Simulation summary

With r2SCAN+rVV10, we obtain for Sr6AuAs2N (space group P21/c) a mean Bader basin volume (Sr) of 22.3 Å³, a mean Bader basin volume (Au) of 48.5 Å³, a mean Bader basin volume (As) of 47.9 Å³ and a mean Bader basin volume (N) of 23.2 Å³.
Calculations on Fe2Rh4Ir3 (space group C2/m) with r2SCAN meta-GGA yield a mean Bader basin volume (Fe) of 9.6 Å³, a mean Bader basin volume (Rh) of 14.0 Å³ and a mean Bader basin volume (Ir) of 15.8 Å³.